We ran r2SCAN on Sc2Mg2CuAuZn2 [P-4m2] and found that its energy above the ground-state hull is 24 meV/atom, its crystal binding energy relative to isolated atoms is 3.13 eV atom⁻¹, its DOS(E_F) is 0.49 per eV per atom, its band-structure Sommerfeld coefficient γ_band is 9.20 mJ/(mol K²), its calculated density is 6.36 g/cm^3 and its spin-orbit-corrected formation energy per atom is -0.425 eV atom⁻¹.
When ScMgZn [P-62m] is calculated with r2SCAN, the energy above the ground-state hull is 26 meV/atom, the crystal binding energy relative to isolated atoms is 2.65 eV atom⁻¹, the DOS(E_F) is 0.52 per eV per atom, the band-structure Sommerfeld coefficient γ_band is 3.72 mJ/(mol K²) and the calculated density is 3.78 g/cm^3.